crystal; space group; theory; enthalpy of formation [eV atom⁻¹]
CaLu2O4; Pnma; PBEsol; -3.42